Simulation summary

NaBiMn2O6 [R3] was studied in r2SCAN+rVV10, where its volume of the unit cell (hexagonal axes, 30 atoms) equals 348.9 Å³ and its volume per atom equals 11.63 Å³. Within DFT (r2SCAN), Al2 As2 Ga1 P1 [Imm2, no. 44] is found to have a unit cell volume of 263.8 Å³ and a number of atoms in the cell of 12.